{"formula": "SrMg₂V₂O₈", "sg": "I4₁cd", "xc": "DFT (r2SCAN)", "isochoric heat capacity (50 K) [J/(mol K)]": 34, "isochoric heat capacity (100 K) [J/(mol K)]": 96, "isochoric heat capacity (200 K) [J/(mol K)]": 188, "isochoric heat capacity (298 K) [J/(mol K)]": 237, "isochoric heat capacity (600 K) [J/(mol K)]": 294, "isochoric heat capacity (1000 K) [J/(mol K)]": 312}
{"formula": "Sr4FeCo3N8", "sg": "Cm", "xc": "PBEsol+DMFT", "electronic heat capacity coefficient γ [mJ/(mol K²)]": 44.18}
{"formula": "Mo₃Zn₂N", "sg": "P4₁32", "xc": "DFT (r2SCAN)", "vibrational entropy (50 K) [J/(mol K)]": 10.8, "vibrational entropy (100 K) [J/(mol K)]": 48.0, "vibrational entropy (200 K) [J/(mol K)]": 116.4, "vibrational entropy (298 K) [J/(mol K)]": 166.2, "vibrational entropy (600 K) [J/(mol K)]": 264.0, "vibrational entropy (1000 K) [J/(mol K)]": 338.4}
{"formula": "Sr₂Ir", "sg": "Fm3̄m", "xc": "DFT (LDA)", "lowest optical phonon at the zone centre (negative if imaginary) [cm⁻¹]": 112.9, "mean linear thermal expansion coefficient at 300 K [10⁻⁶/K]": 13.18, "mean Grüneisen parameter at 300 K": 1.327, "heat capacity at constant pressure at 300 K [J/(mol K)]": 76.08, "entropy at 298.15 K [J/(mol K)]": 139.23}